## Tl2PbVO4 (Pnma)
r2SCAN+U results
remark: the magnetic order is undecided
net magnetic moment: 1.00 μB/formula unit

## Cr3FeAl4 (P4/mmm)
LDA (VWN) results
remark: not the ground state
net magnetic moment: 8.02 μB/formula unit

## MnCo3 (P2/m)
WC results
remark: another spin order may be lower
net magnetic moment: 8.20 μB/formula unit

## CaHfN2 (P4/nmm)
r2SCAN results
net magnetic moment: 0.00 μB/formula unit

## MnPd2Pt (P4/mmm)
HISS results
remark: other calculations of this phase find no net moment
net magnetic moment: 5.43 μB/formula unit

## tetragonal SFMO (I4/m)
HSE06 results
remark: doubtful
net magnetic moment: 4.0 μB/formula unit

## C2H8CoMoN2O4 (P2_1/c)
r2SCAN+rVV10 results
net magnetic moment: 3.00 μB/formula unit

## Ni4Ta2O9 (Pbcn)
r2SCAN results
net magnetic moment: 0.00 μB/formula unit